First-principles data

r2SCAN+rVV10 run on elemental phosphorus (02-1) (P-1, no. 2) finished: surface energy = 0.1 J/m2
r2SCAN meta-GGA run on ordered ZnSnAs1.5P0.5 (010) (C2, no. 5) finished: surface energy = 0.8 J/m2